Q: What does r²SCAN give for Ba2RhTaO6 in P63/mmc?
A: The vibrational entropy at 50 K is 19 J/(mol K), the vibrational entropy at 100 K is 66 J/(mol K), the vibrational entropy at 200 K is 157 J/(mol K), the vibrational entropy at 298 K is 230 J/(mol K), the vibrational entropy at 600 K is 384 J/(mol K) and the vibrational entropy at 1000 K is 506 J/(mol K).

Task: estimate the r2SCAN+rVV10 result for chalcopyrite AgInSe2.
Answer: vibrational entropy at 50 K 39.6 J/(mol K), vibrational entropy at 100 K 81.6 J/(mol K), vibrational entropy at 200 K 140.0 J/(mol K), vibrational entropy at 298 K 177.6 J/(mol K), vibrational entropy at 600 K 246.0 J/(mol K) and vibrational entropy at 1000 K 296.8 J/(mol K)

Q: What does r2SCAN+U give for YCrWO6 in Pna21?
A: The vibrational entropy at 50 K is 6.3 J/(mol K), the vibrational entropy at 100 K is 29.7 J/(mol K), the vibrational entropy at 200 K is 92.7 J/(mol K), the vibrational entropy at 298 K is 151.2 J/(mol K), the vibrational entropy at 600 K is 282.6 J/(mol K) and the vibrational entropy at 1000 K is 391.5 J/(mol K).

Task: estimate the r²SCAN result for Mn2Co3Ga in P-3m1.
Answer: vibrational entropy at 50 K 5.4 J/(mol K), vibrational entropy at 100 K 34.8 J/(mol K), vibrational entropy at 200 K 103.2 J/(mol K), vibrational entropy at 298 K 154.8 J/(mol K), vibrational entropy at 600 K 254.4 J/(mol K) and vibrational entropy at 1000 K 329.4 J/(mol K)

Q: What does r²SCAN give for YAg2F5 in Pnma?
A: The vibrational entropy at 50 K is 36.0 J/(mol K), the vibrational entropy at 100 K is 95.2 J/(mol K), the vibrational entropy at 200 K is 192.8 J/(mol K), the vibrational entropy at 298 K is 261.6 J/(mol K), the vibrational entropy at 600 K is 393.6 J/(mol K) and the vibrational entropy at 1000 K is 494.4 J/(mol K).

Task: estimate the r2SCAN+rVV10 result for Mg(NH3)2Cl2 in Imma.
Answer: vibrational entropy at 50 K 15 J/(mol K), vibrational entropy at 100 K 56 J/(mol K), vibrational entropy at 200 K 131 J/(mol K), vibrational entropy at 298 K 187 J/(mol K), vibrational entropy at 600 K 305 J/(mol K) and vibrational entropy at 1000 K 407 J/(mol K)

Q: What does r²SCAN give for Ba2CuSi2O7 in P-421m?
A: The vibrational entropy at 50 K is 25 J/(mol K), the vibrational entropy at 100 K is 80 J/(mol K), the vibrational entropy at 200 K is 179 J/(mol K), the vibrational entropy at 298 K is 258 J/(mol K), the vibrational entropy at 600 K is 430 J/(mol K) and the vibrational entropy at 1000 K is 572 J/(mol K).

Q: What does r2SCAN+rVV10 give for Rb2CoSe2 in Ibam?
A: The vibrational entropy at 50 K is 42.0 J/(mol K), the vibrational entropy at 100 K is 99.5 J/(mol K), the vibrational entropy at 200 K is 175.0 J/(mol K), the vibrational entropy at 298 K is 223.0 J/(mol K), the vibrational entropy at 600 K is 308.5 J/(mol K) and the vibrational entropy at 1000 K is 372.0 J/(mol K).

Task: estimate the r²SCAN result for YScV2O8 in I-4m2.
Answer: vibrational entropy at 50 K 12 J/(mol K), vibrational entropy at 100 K 53 J/(mol K), vibrational entropy at 200 K 149 J/(mol K), vibrational entropy at 298 K 229 J/(mol K), vibrational entropy at 600 K 403 J/(mol K) and vibrational entropy at 1000 K 546 J/(mol K)

When CaTiSiO5 (P21/c) is measured, the standard entropy is 129.2 J/(mol K) (298.15 K).
Q: What does r²SCAN give for sphene (CaTiSiO5) in C2/c?
A: The vibrational entropy at 50 K is 6.4 J/(mol K), the vibrational entropy at 100 K is 27.2 J/(mol K), the vibrational entropy at 200 K is 80.8 J/(mol K), the vibrational entropy at 298 K is 130.4 J/(mol K), the vibrational entropy at 600 K is 243.2 J/(mol K) and the vibrational entropy at 1000 K is 337.6 J/(mol K).

Task: estimate the r²SCAN result for tetragonal BaNi2As2 in I4/mmm.
Answer: vibrational entropy at 50 K 29.5 J/(mol K), vibrational entropy at 100 K 77.0 J/(mol K), vibrational entropy at 200 K 147.5 J/(mol K), vibrational entropy at 298 K 193.5 J/(mol K), vibrational entropy at 600 K 278.5 J/(mol K) and vibrational entropy at 1000 K 342.0 J/(mol K)

Q: What does r²SCAN give for Ti5TaC6 in C2/m?
A: The vibrational entropy at 50 K is 4 J/(mol K), the vibrational entropy at 100 K is 25 J/(mol K), the vibrational entropy at 200 K is 92 J/(mol K), the vibrational entropy at 298 K is 164 J/(mol K), the vibrational entropy at 600 K is 334 J/(mol K) and the vibrational entropy at 1000 K is 476 J/(mol K).

Task: estimate the r²SCAN result for KGa(SO4)2 in C2/m.
Answer: vibrational entropy at 50 K 20 J/(mol K), vibrational entropy at 100 K 65 J/(mol K), vibrational entropy at 200 K 150 J/(mol K), vibrational entropy at 298 K 220 J/(mol K), vibrational entropy at 600 K 379 J/(mol K) and vibrational entropy at 1000 K 517 J/(mol K)

Task: estimate the r²SCAN result for hexagonal GdInO3.
Answer: vibrational entropy at 50 K 8.0 J/(mol K), vibrational entropy at 100 K 30.0 J/(mol K), vibrational entropy at 200 K 74.5 J/(mol K), vibrational entropy at 298 K 111.5 J/(mol K), vibrational entropy at 600 K 189.5 J/(mol K) and vibrational entropy at 1000 K 251.0 J/(mol K)

Q: What does r2SCAN+rVV10 give for ordered HgSn0.5Si0.5As2 in I-4?
A: The vibrational entropy at 50 K is 33.6 J/(mol K), the vibrational entropy at 100 K is 69.6 J/(mol K), the vibrational entropy at 200 K is 123.6 J/(mol K), the vibrational entropy at 298 K is 159.6 J/(mol K), the vibrational entropy at 600 K is 226.8 J/(mol K) and the vibrational entropy at 1000 K is 277.2 J/(mol K).

Task: estimate the r²SCAN result for Sc2Ir in Fd-3m.
Answer: vibrational entropy at 50 K 13.5 J/(mol K), vibrational entropy at 100 K 38.7 J/(mol K), vibrational entropy at 200 K 79.2 J/(mol K), vibrational entropy at 298 K 106.5 J/(mol K), vibrational entropy at 600 K 157.2 J/(mol K) and vibrational entropy at 1000 K 195.0 J/(mol K)